Computed values

[DFT-PBEsol] hexagonal AgAuK2Se2 (space group P-6m2): volume of the conventional unit cell (Z = 1) = 160.2 Å³
[r²SCAN+rVV10] tetragonal BeCaMgN2 (space group P4/nmm): volume of the conventional unit cell = 143.6 Å³, number of formula units Z = 2, volume per atom = 14.36 Å³
[PET-MAD-S 1.6 (machine-learned potential)] hcp Y: volume of the conventional unit cell = 67.17 Å³, number of atoms in the cell = 2, volume per atom = 33.58 Å³
[PET-MAD-S 1.6 (machine-learned potential)] cubic Os2SnTi (space group Fm-3m): volume of the conventional unit cell (16 atoms) = 248.7 Å³
[MACE-MPA-0 (machine-learned potential)] orthorhombic Au2KNaS2 (space group Amm2) (remark: doubtful: it relaxed to a cell whose proportions differ from the given one's by over 8%): volume of the conventional unit cell (12 atoms) = 342.6 Å³, volume per atom = 28.55 Å³
[DFT (r2SCAN)] Pt4Ge5 (space group Pnma): volume of the conventional unit cell (Z = 4) = 618.5 Å³, volume per atom = 17.18 Å³
[DFT (r2SCAN)] Sc2OsZn (space group P4/mmm): volume of the conventional unit cell = 70.24 Å³, number of formula units Z = 1
[DFT (r2SCAN)] trigonal Ac2CsTe3 (space group P-3m1): volume of the conventional unit cell (Z = 1) = 259.9 Å³
[HSEsol+SOC] TaAl5 (space group P4/mmm): volume of the conventional unit cell = 97.25 Å³, number of formula units Z = 1
[DFT (r2SCAN)] monoclinic GeO5Te (space group P2_1/c): volume of the conventional unit cell = 291.5 Å³, number of formula units Z = 4, volume per atom = 10.41 Å³
[r²SCAN+rVV10] Cs2GeI2Br2 (space group I4/mmm): volume of the conventional unit cell = 572.5 Å³, number of formula units Z = 2
[PET-OMat-S (machine-learned potential)] monoclinic Al3Cu2Ru5 (space group P2/m): volume of the conventional unit cell = 133.0 Å³, number of atoms in the cell = 10, volume per atom = 13.30 Å³
[DFT-PBE] InGaN2 (space group R3m): volume of the conventional unit cell (hexagonal axes) = 167.0 Å³, number of formula units Z = 3
[DFT (r2SCAN)] CsNa2Li2Cl5 (space group Amm2): volume of the conventional unit cell = 517.4 Å³, number of formula units Z = 2
[DFT (r2SCAN)] NiRh4Al5 (space group P4/m): volume of the conventional unit cell = 129.5 Å³, number of formula units Z = 1, volume per atom = 12.95 Å³
[DFT (r2SCAN)] TiNbPdZn (space group P4mm): volume of the conventional unit cell = 63.13 Å³, number of atoms in the cell = 4, volume per atom = 15.78 Å³
[r²SCAN+rVV10] tetragonal PbS2 (space group I4/mcm): volume of the conventional unit cell (12 atoms) = 280.9 Å³, volume per atom = 23.41 Å³
[DFT-PBEsol] perovskite F3FeRb (remark: not the ground state): volume of the conventional unit cell (Z = 1) = 70.67 Å³
[DFT (LDA)] orthorhombic Ga2InSb3 (space group Cmc2_1): volume of the conventional unit cell (Z = 4) = 711.9 Å³, volume per atom = 29.66 Å³
[r²SCAN+rVV10] monoclinic F6Hg3SiTe2 (space group C2/m): volume of the conventional unit cell (Z = 2) = 456.0 Å³
[SOGGA] Ca2FeN2 (space group C2/m) (remark: not the ground state): volume of the conventional unit cell = 294.4 Å³, number of atoms in the cell = 20
[PET-MAD-S 1.6 (machine-learned potential)] trigonal CdS2Zn (space group P3m1): volume of the conventional unit cell = 89.51 Å³, number of formula units Z = 1
[SevenNet-l3i5 (machine-learned potential)] trigonal C2SiTa (space group P3m1): volume of the conventional unit cell (8 atoms) = 98.14 Å³
[DFT (r2SCAN)] tetragonal CFePdSc2 (space group P4/mmm): volume of the conventional unit cell = 75.95 Å³, number of atoms in the cell = 5